When TiWO$_{10}$P$_{2}$ (space group P4/n) is calculated with G0W0 from r²SCAN, the computed E$_{g}$,dir − E$_{g}$ (G0W0, no excitonic effects) is 0.18 eV.

We ran G0W0 from r²SCAN on RhLuO$_{3}$ perovskite and found that its computed E$_{g}$,dir − E$_{g}$ (G0W0, no excitonic effects) is 0.04 eV.

We ran G0W0 from r²SCAN on LiBaH3 (space group Pm-3m) and found that its computed E$_{g}$,dir − E$_{g}$ (G0W0, no excitonic effects) is 0.38 eV.

When Ca7NbSi2N9 (space group P21/m) is calculated with G0W0 from r²SCAN, the computed E$_{g}$,dir − E$_{g}$ (G0W0, no excitonic effects) is 0.00 eV.

We ran G0W0 from r²SCAN on CaK$_{2}$P$_{4}$O$_{12}$ (space group I$\bar{4}$) and found that its computed E$_{g}$,dir − E$_{g}$ (G0W0, no excitonic effects) is 0.14 eV.

When AlAcF$_{6}$ (space group R$\bar{3}$m) is calculated with G0W0 from r²SCAN, the computed E$_{g}$,dir − E$_{g}$ (G0W0, no excitonic effects) is 0.00 eV.

We ran G0W0 from r²SCAN on AlLiKRbF$_{6}$ (space group F$\bar{4}$3m) and found that its computed E$_{g}$,dir − E$_{g}$ (G0W0, no excitonic effects) is 0.00 eV.

When K2Ge2O3 (space group I213) is calculated with G0W0 from r²SCAN, the computed E$_{g}$,dir − E$_{g}$ (G0W0, no excitonic effects) is 0.05 eV.